Calculated properties

Calculations on HfRuSi2 in Immm, orthorhombic with r²SCAN yield a Hf 5d orbital occupancy per atom of 3.2, a centroid of the occupied Hf 5d PDOS (E_F = 0) of -3.01 eV, a Ru 4d orbital occupancy per atom of 7.5, a centroid of the occupied Ru 4d PDOS (E_F = 0) of -3.11 eV, a Si 3p orbital occupancy per atom of 2.7 and a centroid of the occupied Si 3p PDOS (E_F = 0) of -4.07 eV. With r²SCAN+rVV10, we obtain for ZrSiS/1L h-BN an unrelaxed interfacial cleavage energy of 0.278 J m-2, a monolayer–substrate separation of 3.37 Å, a WF of the contact of 4.849 eV and a vacuum level shift on adding the 2D layer of -0.188 eV. Calculations on Ca3Ni2P3 in Cmcm, orthorhombic with r²SCAN yield a Ni 3d orbital occupancy per atom of 9.0, a centroid of the occupied Ni 3d PDOS (E_F = 0) of -1.75 eV, a P 3p orbital occupancy per atom of 4.3 and a centroid of the occupied P 3p PDOS (E_F = 0) of -3.42 eV. Calculations on EuNi12B6 in R-3m, rhombohedral with r²SCAN yield an ε_2 at 0.5 eV excluding the intraband (Drude) term of 89, an ε_2 at 0.75 eV excluding the intraband (Drude) term of 57, an ε_2 at 1 eV excluding the intraband (Drude) term of 43, an ε_2 at 1.25 eV excluding the intraband (Drude) term of 27, an ε_2 at 1.5 eV excluding the intraband (Drude) term of 24 and an ε_2 at 2 eV excluding the intraband (Drude) term of 17.